DFT results

- Ba2GaGeN [P2_1/m, No. 11]: HSE06+SOC intrinsic S at T = 300 K along the principal axis with the smallest σ -523 μV/K, intrinsic S at T = 600 K along the principal axis with the smallest σ -364 μV/K, intrinsic S at T = 900 K along the principal axis with the smallest σ -305 μV/K
- CdIrTeO6 [P-31c, No. 163]: DFT (r2SCAN) saturation magnetic polarisation Js 0.10 T
- Zr10MnSb5 [C2, No. 5]: hybrid DFT (HSE06) mean density of states in a window of roughly ±0.4 eV centred on EF 0.564 states/eV per atom, spin polarization around the Fermi energy -5.15 %, max. atomic spin moment ms 4.175 μB
- Ti6Bi2As [P-62m, No. 189]: DFT (r2SCAN) Ti 3d orbital occupancy per atom 3.0, occupied Ti 3d band center relative to the Fermi level -1.60 eV, Bi 6s orbital occupancy per atom 1.6, occupied Bi 6s band center relative to the Fermi level -12.09 eV, Bi 6p orbital occupancy per atom 3.8, occupied Bi 6p band center relative to the Fermi level -3.85 eV
- NbNi3 on α-Ga2O3(0001): r2SCAN with HSE06 band edges (remark: this method failed its lab check) n-type Schottky barrier 0.67 eV, p-type Schottky barrier 3.96 eV
- ordered Hf1.5Zr0.5Co [Pmc2_1, No. 26]: DFT (r2SCAN) average volume per atom 18 Å³/atom
- Lu2Zr2O7 [Amm2]: DFT (r2SCAN) shear elastic modulus 78 GPa, E-modulus 206 GPa
- VAlO3 (100) surface [P2_1/m, No. 11], 19.6 Å thick: PBEsol+U (remark: not the ground state) calculated VBM–CBM gap 1.6 eV
- HoCo2Ge2 [I4/mmm, No. 139]: DFT (r2SCAN) total magnetization excluding 4f moments 0.00 μB per formula unit
- CsCl-type PdIn: HSEsol θ_Debye 255 K
- ZnSe(110) on a Bi2O2Te(103) substrate: r2SCAN+rVV10 work of separation W_sep 0.53 J/m2, shortest distance across the interface 1.97 Å, dipole potential step across the interface 0.67 eV
- HfPtGa [P6_3/mmc, No. 194]: MACE-MPA-0 (machine-learned potential) lowest zone-center optical phonon frequency (negative if imaginary) -61.05 1/cm
- beta-sodium ferrite: r2SCAN+U enthalpy of formation -1.8 eV per atom [observed: formation enthalpy -698.3 kJ/mol (orthorhombic, 298 K)]
- MgZrPd2Ga2 [P-3m1, No. 164]: DFT (r2SCAN) Zr 4d PDOS at EF (states/eV/Zr atom) 1.32, Pd 4d PDOS at EF (states/eV/Pd atom) 0.30, Ga 4s PDOS at EF (states/eV/Ga atom) 0.031, Ga 4p PDOS at EF (states/eV/Ga atom) 0.47
- BaAgCuS2 [Cmme]: DFT (r2SCAN) E above hull 37 meV/atom, E_coh per atom 4.01 eV per atom, density 5.62 g/cm^3
- MgPdPtAl [F-43m, No. 216]: DFT (r2SCAN) average Bader volume per Mg atom 5.0 Å3, average Bader volume per Pd atom 20.9 Å3, average Bader volume per Pt atom 26.7 Å3, average Bader volume per Al atom 6.6 Å3